Simulation summary

We ran r²SCAN on VCrRhIr (Pmmm, #47) and found that its width of the hyperbolic frequency range is 0.00 eV and its mean imaginary dielectric constant ε₂ due to interband transitions at wavelengths of 800 to 2500 nm is 66.
We ran r²SCAN on HoPtAl (Pnma) and found that its width of the hyperbolic frequency range is 0.00 eV and its mean imaginary dielectric constant ε₂ due to interband transitions at wavelengths of 800 to 2500 nm is 38.